First-principles data

InAl2P2Sb (Imm2), on the lattice of InAl2P2As
functional: PBEsol+D3(BJ)
remark: doubtful: the gap is so narrow that the bands may be crossed or inverted
calculated direct band gap: 0.088 eV

Sr2SnTe3Se (Ama2)
functional: HSE06
calculated direct band gap: 2.068 eV

Li<sub>3</sub>Cs<sub>2</sub>At<sub>5</sub> (C2/m, No. 12)
functional: HSE06
calculated direct band gap: 3.711 eV

AsIn<sub>2</sub>AlO<sub>6</sub> (R3, No. 146)
functional: r²SCAN-L
calculated direct band gap: 2.920 eV

Ga<sub>2</sub>Se<sub>2</sub>S (Cm, No. 8)
functional: LDA
calculated direct band gap: 0.867 eV

MgZn4Se4Te (R3m), on the lattice of CdZn4Se4Te
functional: rMS-RPBEl
calculated direct band gap: 0.713 eV

CdAg<sub>2</sub>SiTe<sub>4</sub> (I-42m, No. 121), at the lattice parameters of Ag<sub>2</sub>ZnSiTe<sub>4</sub>
functional: BLYP
calculated direct band gap: 0.428 eV

ZrRb<sub>2</sub>Cl<sub>2</sub>I<sub>4</sub> (C2/m, No. 12)
functional: sX-LDA
calculated direct band gap: 2.561 eV

BaF<sub>2</sub> (P6<sub>3</sub>/mmc, No. 194), at p = 16 GPa
functional: WC
calculated direct band gap: 5.852 eV
measured: BaF2 (fluorite, Fm-3m) at ambient pressure: smallest direct gap = 11.0 eV (single crystal, Γ15-Γ1 interband transition, above exciton peak, reflection spectra)

Bi<sub>4</sub>Pt<sub>4</sub>Zr<sub>2</sub>Hf (I-42m, No. 121)
functional: GLLB-SC
calculated direct band gap: 0.640 eV

Ge<sub>2</sub>SeS<sub>2</sub> (Cc, No. 9)
functional: HSE06
calculated direct band gap: 2.622 eV

AlGa<sub>5</sub>In<sub>2</sub>P<sub>8</sub> (P3m1, No. 156)
functional: HISS+SOC
calculated direct band gap: 1.845 eV

TlI<sub>3</sub> (Pnma, No. 62), (001)-oriented surface, 19.1 Å thick film
functional: optPBE-vdW
calculated direct band gap: 1.892 eV

GaLuCl<sub>6</sub> (C2, No. 5), at the lattice parameters of InGaCl<sub>6</sub>
functional: r2SCAN
calculated direct band gap: 4.274 eV

Ge2Sn3ZnO6 (P4mm), at 1 GPa
functional: GW (G₀W₀@r²SCAN)
calculated direct band gap: 1.796 eV

AlGaCdSe<sub>3</sub>Te (P1, No. 1)
functional: r2SCAN
calculated direct band gap: 2.134 eV

HgSn<sub>2</sub>Pb<sub>3</sub>S<sub>6</sub> (C2/m, No. 12), at the lattice parameters of Pb<sub>3</sub>Sn<sub>2</sub>HgSe<sub>6</sub>
functional: HSE12
calculated direct band gap: 1.272 eV

PbO<sub>2</sub> (I4/m, No. 87), -3% strain applied along the [110] axis
functional: PBEsol
calculated direct band gap: 0.559 eV

RbCsTe (P4/nmm, No. 129), +3% (001) biaxial strain
functional: r²SCAN+D3(BJ)
calculated direct band gap: 2.233 eV

SnGe<sub>3</sub>SeTe<sub>3</sub> (R3m, No. 160)
functional: PBEsol
calculated direct band gap: 0.355 eV

Al<sub>2</sub>GaScO<sub>6</sub> (R3m, No. 160)
functional: N12
calculated direct band gap: 3.441 eV

tetragonal SiS<sub>2</sub>, +1.6% biaxial (001) strain at constant perpendicular cell length
functional: LDA
calculated direct band gap: 2.673 eV

Sn<sub>2</sub>ZrS<sub>5</sub>Se (P3m1, No. 156), +0.8% (0001) biaxial strain
functional: sX-LDA
calculated direct band gap: 1.717 eV
E(ε) − E(0): 1.382 meV per atom
average in-plane normal stress (+ tensile, − compressive): 1.283 GPa

vacancy-ordered double perovskite Rb<sub>2</sub>SeBr<sub>6</sub> (Fm-3m, No. 225)
functional: LDA
calculated direct band gap: 1.426 eV